formula	symmetry	method	result
tetragonal V$_{4}$Sc$_{10}$O$_{25}$	I$\bar{4}$, no. 82	r2SCAN+U	cell volume V (Z = 2) 859.6 Å³; volume per atom 11.02 Å³
orthorhombic Sn$_{3}$InMg	Ama2, no. 40	r²SCAN	volume of the conventional unit cell (Z = 4) 578.4 Å³
tetragonal Ga$_{2}$Mg$_{2}$Li	P4/m, no. 83	GGA-PBEsol	cell volume V 178.7 Å³; number of formula units Z 2
W3Mo3Rh2	P-4m2	GGA-PBEsol	conventional cell volume 120.0 Å³; number of formula units Z 1
chalcopyrite copper indium diselenide	-	r2SCAN+D3(BJ)	unit-cell volume 386.6 Å³; number of atoms in the cell 16; volume per atom 24.16 Å³
orthorhombic WTa	Cmmm, no. 65	MS-B86bl	volume of the unit cell 66.36 Å³; number of atoms in the cell 4; volume per atom 16.59 Å³
tetragonal Bi$_{2}$Pb$_{2}$Pt$_{3}$La$_{2}$	I$\bar{4}$m2, no. 119	r2SCAN+rVV10	cell volume (Z = 2) 483.5 Å³; volume per atom 26.86 Å³
cubic BN (boron nitride)	F$\bar{4}$3m, no. 216	GGA-PBE	unit cell volume (Z = 4) 47.63 Å³; volume per atom 5.954 Å³